First-principles data

Task: estimate the PET-OMat-S (machine-learned potential) result for Ga3Al3As2PSb3 (P31m).
Answer: unit cell volume 313.9 Å³ and number of formula units Z 1

Q: What does r2SCAN give for CdI2-type TiCl2?
A: The unit cell volume (3 atoms) is 69.39 Å³.

Task: estimate the PBEsol result for ordered GaP0.25Sb0.75 (Pmm2, orthorhombic).
Answer: unit cell volume 209.6 Å³ and number of atoms in the cell 8

Q: What does r2SCAN give for L21 AlTiCu2?
A: The unit cell volume (Z = 4) is 213.9 Å³ and the volume per atom is 13.37 Å³.

Task: estimate the r2SCAN result for Cu5C2S (P1, triclinic).
Answer: unit cell volume (72 atoms) 927.4 Å³ and volume per atom 12.88 Å³

Task: estimate the PET-MAD-S 1.6 (machine-learned potential) result for Al (Fm-3m).
Answer: unit cell volume (4 atoms) 63.72 Å³

Q: What does EAM (force field) give for NiAu2Fe (P4/mmm, tetragonal)?
A: The unit cell volume is 56.39 Å³ and the number of atoms in the cell is 4.

Task: estimate the r²SCAN+U result for V7O13 (P1, triclinic).
Answer: unit cell volume (Z = 2) 403.2 Å³

Task: estimate the r²SCAN+D4 result for S3O5F4 (P1, triclinic).
Answer: unit cell volume (Z = 1) 180.4 Å³

Task: estimate the PET-OMat-S (machine-learned potential) result for rocksalt MgS (Fm-3m, cubic).
Answer: unit cell volume (8 atoms) 142.7 Å³

Task: estimate the PBEsol result for Cr3Si-type RhNb3.
Answer: unit cell volume (Z = 2) 132.9 Å³

Q: What does PBE+D3(BJ) give for InTe (R3m)?
A: The unit cell volume (hexagonal axes, Z = 6) is 422.2 Å³.